First-principles data

Within r2SCAN+rVV10, Laves phase KBi₂ is found to have a net magnetic moment of 0.00 μB per formula unit.